DFT results

crystal; symmetry; case; functional; remark; *CO adsorption energy ΔE from RPBE [eV]
Hf4AlSi; I422; -; RPBE; −2.64 eV and −2.60 eV on other faces; -2.892
Ni4Pt5; I4/mmm; (301) surface; RPBE; -; -1.59